First-principles data

zircon-type HfSiO4, silicon-vacancy pair (Si_Hf–V_Hf) by HSE06 (remark: Si_Hf–v_Hf(-4) may not be converged; shallow levels aren't counted) -> lowest stable charge -4 e
alpha-GaN, phosphorus-beryllium pair (P_N–Be_i) by HSE06 (remark: the host may rearrange around P_N–Be_i(0); shallow levels aren't counted) -> lowest stable charge 0 e
A-La2O3, silicon-vacancy pair (Si_La–V_La) by HSE06 (remark: the host may rearrange around Si_La–v_La(-4); Si_La–v_La(-4) may not be converged; Si_La–v_La can rearrange into a lower defect; shallow levels aren't counted) -> lowest stable charge -4 e